Simulation summary

Zr5Sb3S (P63/mcm) | r2SCAN meta-GGA | volume of the unit cell (18 atoms): 377.6 Å³ | volume per atom: 20.98 Å³